First-principles data

LDA run on SrTlO₆I in P312, #149 finished: E_f = -1.34 eV per atom